We ran hybrid DFT (HSE06) on Cs2CoSiO4 [Cmc2_1] and found that its total spin moment per formula unit is 0.00 μB.
We ran hybrid DFT (HSE06) on Cs4BeGa3Ti3O12(AsO4) [P2_1] and found that its total magnetic moment is 0.00 μB per formula unit.
When MnSe (manganese selenide) [R-3m] is calculated with hybrid DFT (HSE06), the net moment per formula unit is 0.00 μB.
We ran DFT (PBEsol) on MnFe2CoNi8 [P4/mmm] (remark: another spin order may be lower) and found that its net magnetic moment is 15.33 μB/formula unit.
We ran DFT (r2SCAN) on beta-La2WO6 and found that its total spin moment per formula unit is 0.00 μB.
When Lu15W8MoO48 [P1] is calculated with DFT (r2SCAN), the magnetic moment is 0.00 μB/formula unit.
When Y4C7 [P21/c] is calculated with r²SCAN+rVV10, the total spin moment is 0.00 μB per formula unit.
We ran RPBE on Fe7Co4Pt3 [P4/mmm] (remark: another spin order may be lower) and found that its net magnetic moment per f.u. is 28.30 Bohr magnetons.
When Hf3CuO [Cmcm] is calculated with r²SCAN+rVV10, the net moment per formula unit is 0.00 μB.
When Au3Hg2Bi [R3m] is calculated with DFT (r2SCAN), the total spin moment is 0.00 μB per formula unit.
When Rb3ReO5 [P2_12_12_1] is calculated with DFT (r2SCAN), the net magnetic moment per f.u. is 0.00 Bohr magnetons.
We ran r²SCAN+rVV10 on CsSc12Ga6Te12 [P-62m] and found that its total magnetic moment per formula unit is 0.00 μB.
When VCo6PO12 [P1] is calculated with PBE+U (remark: another spin order may be lower), the net magnetic moment is 16.0 μB per formula unit.
When Na2CuF4 [P2_1/c] is calculated with vdW-DF-C09, the total spin moment per formula unit is 1.00 μB.
We ran r²SCAN+D4 on Ag3PS4 (silver thiophosphate) [Pmn2_1] and found that its net magnetic moment is 0.00 μB per formula unit.
We ran DFT (r2SCAN) on CsMgBe3F9 [P-6c2] and found that its net moment is 0.00 μB/formula unit.
We ran DFT (PBEsol) on FeCr2O4 [Fd-3m] and found that its magnetic moment is 1.00 μB per formula unit.
We ran DFT (r2SCAN) on ScTiTaNbCN3 [P3m1] and found that its net moment per formula unit is 0.00 μB.
We ran mBEEF on La2FeIr4Ga3 [P-4m2] (remark: not the ground state) and found that its total magnetization is 3.45 μB per formula unit.
When Ba10CuZn4W5O30 [P-1] is calculated with r²SCAN+U, the total magnetic moment is 1.0 μB/formula unit.
We ran DFT (PBE) on CoPtGe3 [Pnma] and found that its magnetic moment per formula unit is 0.00 μB.
We ran DFT-LDA on Ni3SnGe2 [P6/mmm] and found that its net magnetic moment per f.u. is 0.00 Bohr magnetons.
When TaMo2B2 [P4/mbm] is calculated with DFT (r2SCAN), the magnetic moment is 0.00 μB per formula unit.
We ran DFT (PBEsol) on Co2Ni [Pnma] and found that its magnetic moment is 3.86 μB per formula unit.